When La5Pt4Au (No. 71) is calculated with DFT-r2SCAN, the imaginary dielectric function ε_2 (interband only) at 0.5 eV is 9.0, the imaginary dielectric function ε_2 (interband only) at 0.75 eV is 6.1, the imaginary dielectric function ε_2 (interband only) at 1 eV is 14, the imaginary dielectric function ε_2 (interband only) at 1.25 eV is 26, the imaginary dielectric function ε_2 (interband only) at 1.5 eV is 36 and the imaginary dielectric function ε_2 (interband only) at 2 eV is 16.
When SrRuSn4 (I4/mcm) is calculated with DFT-r2SCAN, the imaginary dielectric function ε_2 (interband only) at 0.5 eV is 16, the imaginary dielectric function ε_2 (interband only) at 0.75 eV is 26, the imaginary dielectric function ε_2 (interband only) at 1 eV is 24, the imaginary dielectric function ε_2 (interband only) at 1.25 eV is 23, the imaginary dielectric function ε_2 (interband only) at 1.5 eV is 24 and the imaginary dielectric function ε_2 (interband only) at 2 eV is 12.
When NiRuIr (No. 44) is calculated with DFT-r2SCAN, the imaginary dielectric function ε_2 (interband only) at 3 eV is 19 and the imaginary dielectric function ε_2 (interband only) at 5 eV is 6.4.
We ran DFT-r2SCAN on Ag15In4Ga (No. 123) and found that its imaginary dielectric function ε_2 (interband only) at 0.5 eV is 28, its imaginary dielectric function ε_2 (interband only) at 0.75 eV is 26, its imaginary dielectric function ε_2 (interband only) at 1 eV is 25, its imaginary dielectric function ε_2 (interband only) at 1.25 eV is 20, its imaginary dielectric function ε_2 (interband only) at 1.5 eV is 16 and its imaginary dielectric function ε_2 (interband only) at 2 eV is 6.3.
We ran DFT-r2SCAN on Ni5SnSb (No. 123) and found that its imaginary dielectric function ε_2 (interband only) at 0.5 eV is 54, its imaginary dielectric function ε_2 (interband only) at 0.75 eV is 71, its imaginary dielectric function ε_2 (interband only) at 1 eV is 60, its imaginary dielectric function ε_2 (interband only) at 1.25 eV is 46, its imaginary dielectric function ε_2 (interband only) at 1.5 eV is 28 and its imaginary dielectric function ε_2 (interband only) at 2 eV is 15.
We ran DFT-r2SCAN on CsRh2As2 (No. 139) and found that its imaginary dielectric function ε_2 (interband only) at 0.5 eV is 5.4, its imaginary dielectric function ε_2 (interband only) at 0.75 eV is 8.7, its imaginary dielectric function ε_2 (interband only) at 1 eV is 8.5, its imaginary dielectric function ε_2 (interband only) at 1.25 eV is 8.2, its imaginary dielectric function ε_2 (interband only) at 1.5 eV is 6.2 and its imaginary dielectric function ε_2 (interband only) at 2 eV is 7.3.
When Ba2Pt3AgBi4 (P-4m2) is calculated with r2SCAN+rVV10, the imaginary dielectric function ε_2 (interband only) at 3 eV is 11 and the imaginary dielectric function ε_2 (interband only) at 5 eV is 8.3.
We ran DFT-r2SCAN on PdPt4B (No. 15) and found that its imaginary dielectric function ε_2 (interband only) at 0.5 eV is 124, its imaginary dielectric function ε_2 (interband only) at 0.75 eV is 68, its imaginary dielectric function ε_2 (interband only) at 1 eV is 44, its imaginary dielectric function ε_2 (interband only) at 1.25 eV is 32, its imaginary dielectric function ε_2 (interband only) at 1.5 eV is 25 and its imaginary dielectric function ε_2 (interband only) at 2 eV is 17.